DFT results

| Crystal | Symmetry | Theory | Result |
|---|---|---|---|
| ZrTiCo2 | Fm-3m | PET-OMat-S (machine-learned potential) | conventional cell volume (16 atoms) 237.3 Å³ |
| Ru3Rh2Co2 | R-3m | MACE-MPA-0 (machine-learned potential) | volume of the conventional unit cell (hexagonal axes, Z = 3) 280.0 Å³ |
| Al4Mo2O9 | P-3c1 | DFT (r2SCAN) | volume of the conventional unit cell (Z = 2) 279.9 Å³ |
| cadmium(II) telluride | - | revPBE+D3(BJ) | cell volume V (Z = 4) 273.2 Å³ |